DFT results

compound; symmetry; theory; remark; result
monoclinic W2NaK3O8; C2/c, No. 15; r2SCAN+rVV10; -; "conventional cell volume (56 atoms) 925.1 Å³; volume per atom 16.52 Å³"
3C-RuBaO3; -; LDA; doubtful; unit cell volume (5 atoms) 61.61 Å³
MgV2O6; P-3; r²SCAN; -; cell volume (Z = 1) 93.06 Å³
hexagonal GeO2; -; MS2; -; "unit cell volume (Z = 3) 122.2 Å³; volume per atom 13.58 Å³"
hexagonal CuLaSi; P6_3/mmc, No. 194; r²SCAN; -; "cell volume V 129.1 Å³; number of formula units Z 2"
orthorhombic MgB4O7; Iba2, No. 45; r2SCAN+rVV10; -; "unit cell volume 912.0 Å³; number of atoms in the cell 96"
B2 WTa; -; r²SCAN; -; volume of the unit cell (2 atoms) 33.60 Å³
hexagonal AlNaO2; P6_3/mmc, No. 194; r²SCAN; -; unit cell volume (8 atoms) 75.44 Å³
tetragonal Co5Rh4Ru; P4/mmm, No. 123; HSEsol; -; "cell volume V 127.7 Å³; number of atoms in the cell 10"
cubic InPd3; Pm-3m, No. 221; PET-OMat-S (machine-learned potential); -; "unit-cell volume 65.79 Å³; number of formula units Z 1; volume per atom 16.45 Å³"
InGa6As7; R3m; GGA-PBEsol; -; "unit-cell volume (hexagonal axes, 42 atoms) 986.9 Å³; volume per atom 23.50 Å³"
cubic NbCoPb2O6; Fm-3m, No. 225; mBEEF; doubtful: the cells may be in different spin or electronic states, so their differences needn't come from the stated change; "unit-cell volume 480.7 Å³; number of atoms in the cell 40"
Ir(HF2)F4; C2/m; r2SCAN+rVV10; -; cell volume (Z = 2) 194.4 Å³
PdAl; Pmmn; GGA-PBEsol; -; "unit cell volume 58.38 Å³; number of formula units Z 2"
W3Co2SiC; Fd-3m; r²SCAN; -; "volume of the unit cell 1337 Å³; number of atoms in the cell 112"
monoclinic Al2GaInSe6; Cm, No. 8; PET-MAD-S 1.6+D3(BJ) (machine-learned potential); -; "unit cell volume 544.2 Å³; number of atoms in the cell 20; volume per atom 27.21 Å³"
cubic GaPdZrLi; F-43m, No. 216; r²SCAN; -; "volume of the conventional unit cell 250.1 Å³; number of formula units Z 4; volume per atom 15.63 Å³"
monoclinic Hf2GeSi3; C2, No. 5; PET-OMat-S (machine-learned potential); -; conventional cell volume (12 atoms) 200.1 Å³
NaMg2AlSe3S; Cm; GGA-PBEsol; -; cell volume V (Z = 2) 401.8 Å³
hexagonal InN; P6_3/mmc, No. 194; PET-MAD-S 1.6 (machine-learned potential); -; conventional cell volume (4 atoms) 51.75 Å³
monoclinic In2Ni3Sb2; C2/m, No. 12; r²SCAN; -; unit-cell volume (14 atoms) 252.4 Å³
hexagonal TlGaCr4C2; P-6m2, No. 187; PET-OMat-S (machine-learned potential); -; "conventional cell volume 98.41 Å³; number of atoms in the cell 8"
orthorhombic CuTiSi; Pnma, No. 62; r2SCAN+rVV10; -; volume of the unit cell (Z = 4) 161.9 Å³
Zr2AuC; R-3m; MACE-MPA-0 (machine-learned potential); -; unit cell volume (hexagonal axes, 12 atoms) 206.7 Å³
tetragonal AuPd2Zr2; I4/mmm, No. 139; r²SCAN; -; "volume of the unit cell 183.5 Å³; number of formula units Z 2"
trigonal Tc2EuO8; P-3m1, No. 164; r2SCAN+rVV10; -; "unit cell volume (11 atoms) 172.0 Å³; volume per atom 15.64 Å³"
MoReS2Se2; P3m1; PBE+D3(BJ); -; cell volume (Z = 2) 216.1 Å³
rhombohedral CuPt3B; R-3m, No. 166; r²SCAN; -; "unit cell volume (hexagonal axes) 414.9 Å³; number of formula units Z 6"
monoclinic AlAuRu3B7; Pm, No. 6; GGA-PBEsol; -; "volume of the unit cell (12 atoms) 120.6 Å³; volume per atom 10.05 Å³"
cubic AuPd4U; F-43m, No. 216; GGA-PBE; -; "unit-cell volume 424.1 Å³; number of formula units Z 4; volume per atom 17.67 Å³"
monoclinic Ga4CdSb4S; Cm, No. 8; SG4; -; "unit cell volume 554.4 Å³; number of atoms in the cell 20; volume per atom 27.72 Å³"
tetragonal CoBa3N2O; P4/mmm, No. 123; LDA; -; "cell volume V 140.9 Å³; number of atoms in the cell 7"